Simulation summary

cubic Li3SF [Pm-3m]; DFT-r2SCAN; D_calc: 2.11 g/cc; E_compound − E_competing phases: 81 meV/atom; cohesive energy of the solid: 3.81 eV atom⁻¹
monoclinic Cu2Al2TeSe3 [C2]; perturbation theory (r2SCAN); electronic dielectric constant supplied to AMSET: 7.4
monoclinic K2Ni2US4 [C2/m]; DFT-r2SCAN; Ni magnetic moment: 0.80 μ_B; U magnetic moment: -1.68 μ_B
tetragonal Ba2Ag4Zn3In [P-4m2]; DFT-r2SCAN; 450 nm reflectance: 71 %; 550 nm reflectance: 76 %; 633 nm reflectance: 70 %; 650 nm reflectance: 69 %
tetragonal Ca4PSbO [I4mm]; DFT-r2SCAN; volume per atom: 24.0 Å3/atom
YAP (YAlO3), vacancy on the O sublattice, site 4c at 0.48 0.25 0.58; r2SCAN with HSE06 band edges (remark: further charges may be stable); E(2−/−) - E_VBM: 6.83 eV; E_CBM - E(2−/−): 0.53 eV
GeV3O9 [C2/c]; r2SCANh; volume per atom: 14.5 Å3/atom
monoclinic Y3Ru4Sb [C2/m]; MS-B86bl; D(E) averaged from about 0.4 eV below to about 0.4 eV above EF: 0.559 states/eV per atom
rhombohedral ZnInAl3As4Se [R3m]; Slack's formula on r2SCAN's elastic constants; lattice thermal conductivity estimated with the Slack equation at room temperature: 6.1 W/(m·K)
orthorhombic ZrNiSb [Pnma]; DFT-r2SCAN; D_calc: 8.45 g/cc; E_compound − E_competing phases: 42 meV/atom; cohesive energy of the solid: 4.98 eV atom⁻¹; total density of states (TDOS) at EF: 0.48 per eV per atom
tetragonal TiIn2(105) surface [I41/amd]; DFT-r2SCAN; surface formation energy: 0.97 J/m²
rhombohedral LiCrTc2O6 [R3]; r2SCAN+U; magnetization M: 0.30 μB/atom